[DFT-HSE06] Sc-Al-Rh compound ScAlRh2 (Fm-3m, No. 225), at the lattice parameters of ScZrRh2: frequency of the lowest Γ-point optical mode (negative values denote imaginary frequencies) = 138.8 cm^-1
[EAM (force field)] Au-Ag compound Au8Ag3 (C2/m, No. 12): G_VRH = 31.96 GPa, E_Hill = 89.70 GPa, Poisson's ratio (Voigt–Reuss–Hill average) = 0.403, speed of sound (longitudinal, polycrystalline) = 3.397 km/s, polycrystalline transverse sound velocity = 1.368 km/s, θ_D^el = 180.2 K
[DFT-r2SCAN] Pd-Au-In compound Pd8Au2In (C2/m, No. 12): bare conduction-electron plasma energy E_p = 4.40 eV, minimum principal-axis bare plasma energy ħω_p,min = 3.94 eV, plasmonic quality factor −ε_1/ε_2 at 633 nm = 0.55, absorptance averaged over the solar spectrum in the opaque limit = 32 %, visible light transmittance of a 10 nm film = 26 %, width of the photon-energy range with hyperbolic dispersion = 0.00 eV
[r2SCAN with HSE06 band edges] monoclinic Cu2GeS3, Cu-on-Ge antisite (Cu_Ge), growth conditions giving the lowest defect formation energy (remark: further charges may be stable): formation energy with the Fermi level at midgap = 1.44 eV
[v2-sregTM] Hf2VS2Se4 (P-3m1), +0.8% uniaxial strain along [0001]: density of states within about 0.2 eV of the Fermi energy = 0.235 states/eV per atom, spin polarization ratio near the Fermi energy = 80.29 %, maximum spin magnetic moment on a single atom = 1.268 Bohr magnetons
[DFT-r2SCAN] Ca-Au-Ga-Al compound CaAuGa2Al (Imm2, No. 44): spectral reflectance R(λ) at 450 nm = 59 %, spectral reflectance R(λ) at 550 nm = 61 %, spectral reflectance R(λ) at 633 nm = 58 %, spectral reflectance R(λ) at 650 nm = 57 %
[DFT-r2SCAN] copper titanium sulfide (Cu4TiS4) (I-42m, No. 121): averaged Cu self-IFC = 69 N/m, averaged Ti self-IFC = 300 N/m, averaged S self-IFC = 158 N/m
[DFT-r2SCAN] RuP2O7 (P-1, No. 2): pressure coefficient of the highest-frequency mode = 3.9 cm-1/GPa, mode Grüneisen parameter of the highest-frequency phonon = 0.18, B = 56 GPa